First-principles data

r²SCAN gives monoclinic YSc2Ag6 [C2/m] a N_4d(E_F) of Y in states/(eV·Y atom) of 0.58, a N_3d(E_F) of Sc in states/(eV·Sc atom) of 0.94 and a N_4d(E_F) of Ag in states/(eV·Ag atom) of 0.037. r²SCAN predicts that tetragonal MgZn3Al12 [P4/mmm] has a N_3d(E_F) of Zn in states/(eV·Zn atom) of 0.020 and a N_3p(E_F) of Al in states/(eV·Al atom) of 0.29.